compound; space group; system; method; remark; result
V2O5; Cc; electrons; HSE06 + SOC; -; "highest power factor over relaxation time (300 K) 6.0 ×10¹⁰ W/(m K² s); highest power factor over relaxation time (600 K) 16 ×10¹⁰ W/(m K² s); highest power factor over relaxation time (900 K) 23 ×10¹⁰ W/(m K² s)"
ilmenite-type magnesium metastannate; No. 148; self-localized hole; DFT-r2SCAN; -; "trapping energy 0.67 eV; level above valence band 1.81 eV; distortion energy 1.14 eV"
orthorhombic Y3Au; No. 62; -; DFT-r2SCAN; -; "plasma frequency 1.50 eV; rms Fermi velocity 1.62 ×10⁵ m/s; resistivity times mean free path 38.0 ×10⁻¹⁶ Ω m²; lowest plasma frequency 1.18 eV; highest plasma frequency 1.71 eV; resistivity times mean free path along best axis 31.6 ×10⁻¹⁶ Ω m²"
Rb2CuTaSe4; Fddd; at 300 K; r2SCAN+rVV10; -; "lattice thermal conductivity within one 100 nm grain (a) 1.1 W/(m K); lattice thermal conductivity within one 100 nm grain (b) 0.43 W/(m K); lattice thermal conductivity within one 100 nm grain (c) 0.28 W/(m K)"
hexagonal YWB4; No. 191; -; optB88-vdW; -; density of states within about 0.2 eV of the Fermi level 0.276 states/eV per atom
rhombohedral indium trichloride; No. 148; -; r2SCAN+rVV10; -; "electron density of states mass 0.55 m_e; effective density of conduction states at 300 K 1e+19 per cm³; distance to the next conduction band 0.71 eV; hole mass 6.2 m_e; hole density of states mass 21 m_e; effective density of valence states at 300 K 2.5e+21 per cm³"
hexagonal SrZn3Al2; No. 191; -; DFT-r2SCAN; -; "unscreened plasma energy of free electrons 5.34 eV; least unscreened plasma energy over polarisations 5.22 eV; lowest plasmon 12.58 eV; plasmonic quality −ε1/ε2 at 633 nm 0.51; sunlight absorbed by an opaque piece 31 %; daylight through a 10 nm film 16 %"
monoclinic WSSe; No. 6; isolated sheet, 2L; DFT (LDA); -; hole mass (harmonic mean over directions) 1.132 m_e
Fe9AlZn2; P-3m1; -; DFT (LDA); doubtful: it includes the strain energy of another functional's geometry; formation energy 0.02 eV per atom
tetragonal FeRh4Ge3; No. 123; -; DFT-HSE06; -; magnetic moment 0.54 μB per atom
rhombohedral NaCdBr3; No. 148; -; DFT-HSE06; -; theoretical band gap 4.09 eV
triclinic Sb2OSeS; No. 1; -; DFT-HSE06; -; formation energy -0.59 eV per atom
monoclinic lanthanum diarsenide; No. 9; -; r2SCAN shifted to the HSE06 gap; -; "theoretical onset above band gap 0.36 eV; onset of direct absorption at 10 per μm 1.65 eV; direct absorption at 589 nm 33 per μm; efficiency of an ideal solar cell 0.5 μm thick by direct absorption 22.9 %"
LaYO3–LaScxLu1−xO3 (x = 0.25) heterointerface, coherently strained to (001)-oriented LaSc0.25Lu0.75O3; -; -; a dielectric-dependent hybrid + SOC; this method failed a lab check: barrier for electrons; electron barrier from the first layer into the second -0.157 eV
cubic double perovskite Ba2YBiO6; -; -; DFT-r2SCAN; -; bulk modulus 128 GPa
hexagonal W3MoTe2Se6; No. 187; -; r2SCAN+rVV10 and r2SCAN; -; "strongest Raman line 177 cm-1; strongest Raman line percent of area 70; strongest Raman line efficiency 7900 ×10⁻⁹ per cm per sr; total Raman efficiency 11000 ×10⁻⁹ per cm per sr; mean electronic permittivity 13.02"